[DFT (r2SCAN)] tetragonal Cu2ZnInS4 (I-42m, no. 121): electronic DOS at the Fermi energy = 0.56 per eV per atom
[DFT (r2SCAN)] monoclinic AmMoN3 (C2/c, no. 15): americium 6d occupation number per atom = 1.3, occupied Am 6d band center relative to the Fermi level = -3.90 eV, americium 5f occupation number per atom = 6.3, occupied Am 5f band center relative to the Fermi level = -0.97 eV, molybdenum 4d occupation number per atom = 3.8, occupied Mo 4d band center relative to the Fermi level = -4.95 eV
[DFT (r2SCAN)] trigonal MgHf2Co2CuSb3 (P3m1, no. 156): B0 = 120 GPa
[DFT (r2SCAN)] orthorhombic SrCaGe3 (Cmcm, no. 63): wavelength of the reflectance dip = 480 nm, dip reflectance = 39 %
[DFT (r2SCAN)] tetragonal CoPd8 (I4/mmm, no. 139), (100) face, outermost layer 3 Pd, subsurface CoPd2: on-site magnetic moment μ of the outermost Pd atoms = 0.35 μ_B, on-site magnetic moment μ of the outermost Co atoms = 2.41 μ_B
[DFT (r2SCAN)] orthorhombic Ag2AuZn2 (Immm, no. 71): shortest Zn–Zn distance = 2.50 angstrom, shortest Au–Zn bond length = 2.61 angstrom, shortest Ag–Zn bond length = 2.71 angstrom
[r²SCAN+SOC] rhombohedral Bi8Se9 (R-3m, no. 166) (remark: The undoped crystal's own electrons and holes change the coefficient by 10 μV/K or more up to 10²⁰ per cm³ at 300 K, up to 10²⁰ at 600 K and up to 10²⁰ at 900 K, and the second set's often at heavier doping and lower temperature too. Those values, of which some even have their sign reversed, hang on the overlap, and on giving electrons and holes the same relaxation time. r2SCAN can close a real gap. HSE06 gives these bands no gap): intrinsic a-axis thermopower at room temperature = 24 μV K⁻¹, intrinsic a-axis thermopower at 600 K = -3 μV K⁻¹, intrinsic a-axis thermopower at 900 K = -31 μV K⁻¹
[hybrid DFT (HSE06)] Cu3AsS3 (C2/c): theoretical band gap = 1.81 eV; vs measured: Cu3AsS3 (I-43m): band gap = 1.0 eV (approximate)
[PBE0] rhombohedral Ra6TmAc(BO3)6 (R-3, no. 148) (remark: 4f levels left out): theoretical direct band gap = 6.35 eV, theoretical E_gap with SO coupling = 6.25 eV
[DFT (r2SCAN)] Mn_Al or Mn_Ga at the AlAs/GaAs(001) interface, 1.56×10¹⁴/cm²: E(solute at interface) − E(solute in bulk GaAs) = 0.03 eV, E(solute at interface) − E(solute in bulk AlAs) = -0.09 eV, partition energy E_part (in AlAs − in GaAs) = 0.12 eV
[hybrid DFT (HSE06)] tetragonal Fe2NiIr6 (P4_2/mnm, no. 136): theoretical band gap = 0.00 eV
[DFT (r2SCAN)] Ti4Co5Ni (P4/mmm): average interband contribution to Im(ε) in the 800–2500 nm range = 29
[DFT (r2SCAN)] Y5Mg4Ru (P4/mmm): ΔHf = -0.16 eV/atom
[r²SCAN+rVV10] orthorhombic BaYbCdSbP (Cmc2_1, no. 36): opaque-surface solar absorptance α_sol = 66 %, visible light transmittance of a 10 nm film = 42 %, width of the hyperbolic region = 0.00 eV, average interband contribution to Im(ε) in the 800–2500 nm range = 4.8
[SG4] BeCdSn2Bi4 (I-4): average volume per atom = 33.6 Å^3/atom
[DFT (r2SCAN)] Ni3Cu (I4/mmm): stiffness coefficient c11 = 273 GPa, stiffness coefficient c12 = 172 GPa, stiffness coefficient c13 = 171 GPa, stiffness coefficient c33 = 270 GPa, stiffness coefficient c44 = 131 GPa, stiffness coefficient c66 = 124 GPa
[r²SCAN+rVV10] rhombohedral GaS (R3m, no. 160), temp. 300 K: median vg of heat-carrying phonons along the direction of lowest κ = 1.5 km s⁻¹, κ-weighted median phonon lifetime for transport along the least conductive direction = 74 ps
[r²SCAN and r²SCAN+rVV10] Cs2NaTbCl6 (Fm-3m): electronic contribution to the dielectric constant = 2.70, ionic permittivity = 4.79, optical index n = 1.64, birefringence Δn = 0.000, normal-incidence reflectance below the band gap = 0.059, electronic polarizability αe = 26.2 Å³ per formula unit
[r²SCAN+SOC] tetragonal Co2ZnSn (P4/mmm, no. 123): orbital moment per Co atom (M ∥ c) = 0.055 μ_B, orbital moment per Co atom (M ∥ a) = 0.062 μ_B
[r²SCAN+rVV10] C13H17BrClNO2 (P21): electron density-of-states effective mass = 3.1 m_0, CB effective density of states at room temperature = 1.3e+20 cm⁻³, energy of the next conduction band above the lowest one = 0.00 eV, density of states effective mass of holes = 19 m_0, valence band effective density of states Nv at room temperature = 2.1e+21 cm⁻³, ΔE(VB1–VB2) = 0.00 eV
[DFT (r2SCAN)] monoclinic Sc5SbTe5 (Cm, no. 8): modulus of elasticity in shear = 36 GPa, Young modulus = 88 GPa
[DFT (r2SCAN)] monoclinic Mg3In2Se6 (Cc, no. 9): modulus of elasticity in shear = 16 GPa, Young modulus = 41 GPa
[DFT (r2SCAN)] triclinic RbLiN2H4S2O6 (P-1, no. 2): pressure derivative of the band gap = 163 meV/GPa, theoretical ∂Eg/∂(ln V) = -3.55 eV, theoretical volume deformation potential of the minimum direct band gap = -3.67 eV, bulk modulus = 21.8 GPa
[DFT (r2SCAN)] tetragonal Ta5Pd2 (I4/mmm, no. 139): interband ε2 at 0.5 eV = 80, interband ε2 at 0.75 eV = 44, interband ε2 at 1 eV = 45, interband ε2 at 1.25 eV = 31, interband ε2 at 1.5 eV = 22, interband ε2 at 2 eV = 18